Sr2RuFeS6 in C2/m by DFT (PBEsol) -> calculated density 4.537 g/cm³, avg. NN distance r$_{NN}$ 2.422 Å, unit-cell parameter a 11.27 Å, length of lattice vector b 6.191 Å, length of lattice vector c 6.918 Å, ∠(a, c) of the conventional cell 127.3 deg
Cu$_2$YbGe$_2$ in I4/mmm by r2SCAN meta-GGA -> volume-normalized absorption cross section of a small nanosphere in water (400–700 nm) 18 μm²/μm³, volume-normalized absorption cross section of a small nanosphere in water (700–1350 nm) 8.8 μm²/μm³
Fe$_4$SbAs in Imma by SCAN+rVV10 (remark: doubtful) -> cell volume per atom 14.8 Å³ per atom
Hf$_3$AlN(021)/Mg$_3$P$_2$(110) by r2SCAN+rVV10 (remark: this method failed a lab check: work of separation) -> ideal work of separation 2.09 J/m²
Sn$_3$GeO$_8$ in Immm by HSE06 hybrid DFT -> heat of formation -1.65 eV/atom
InCsCl$_4$ in I4$_1$/a by r2SCAN+rVV10 -> electron DOS effective mass 0.65 m_0, effective density of states at the conduction band edge at room temperature 1.3e+19 cm⁻³, energy difference between the first and second conduction bands 0.80 eV, m$_h$* 13 m_0, m*$_{DOS}$,h 15 m_0, N$_v$ at room temperature 1.4e+21 cm⁻³
Mg4RhPtIn2 in P-6m2 by r2SCAN meta-GGA -> width of the photon-energy range with hyperbolic dispersion 0.00 eV, absorptive part ε$_2$ of the interband dielectric function averaged from 800 to 2500 nm 20
VSc$_2$CoN$_4$ in P2$_1$/c by r2SCAN+rVV10 -> cell volume per atom 9.7 Å³ per atom
C10H6CuN4NiS4 in P42/mmc by r2SCAN+U+rVV10 and HSE06 -> vibrational frequency with the highest IR intensity 1194 1/cm, integrated molar absorption coefficient of the strongest IR band 1995 km/mol, combined IR intensity of all vibrational modes 4701 km/mol, max. polar LO freq. 3382 1/cm
Ba3LaY2Cu6O14 in Fmm2 by r2SCAN meta-GGA -> number of electrons in occupied 5p states per Ba atom 5.9, occupied Ba 5p band center relative to the Fermi level -11.40 eV, number of electrons in occupied 5d states per La atom 1.2, occupied La 5d band center relative to the Fermi level -3.36 eV, number of electrons in occupied 4f states per La atom 0.2, occupied La 4f band center relative to the Fermi level -2.46 eV
Sr2AuSb in Fm-3m, (331) surface by r2SCAN+rVV10 -> specific surface energy 0.70 J/m²
WMoB in Fmmm by r2SCAN meta-GGA -> colour parameter L* 78, CIELAB a* (+ red, − green) -1, yellowness (b*) 0.00, C*$_{ab}$ 1
Ca2AuGa in P4/mmm, (110) surface, 10.1 Å film by DFT (PBEsol) -> WF 3.02 eV
CdZnTe$_2$(110) covered by Zr$_6$FeAl$_2$ by r2SCAN with HSE06 band edges (remark: this method failed its lab check) -> barrier height Φ$_{Bn}$ 0.13 eV, barrier height Φ$_{Bp}$ 1.35 eV
AlAs/Al$_{0.3125}$Ga$_{0.6875}$As$_{0.5625}$P$_{0.4375}$ on a (110) GaAs substrate by HSE06 + SOC -> conduction-band edge of Al$_{0.3125}$Ga$_{0.6875}$As$_{0.5625}$P$_{0.4375}$ above that of AlAs 0.222 eV, valence-band edge of AlAs above that of Al$_{0.3125}$Ga$_{0.6875}$As$_{0.5625}$P$_{0.4375}$ -0.243 eV, calculated band gap E$_g$ of AlAs 1.969 eV, calculated band gap E$_g$ of Al$_{0.3125}$Ga$_{0.6875}$As$_{0.5625}$P$_{0.4375}$ 1.947 eV
Hf$_2$Mg$_3$ in R$\bar{3}$m by r2SCAN meta-GGA -> modulus of elasticity in shear 26.6 GPa, elastic modulus 69.7 GPa, Poisson's ratio σ 0.31, calculated density 6.30 g/cm³, B 61.2 GPa, A^U 8.5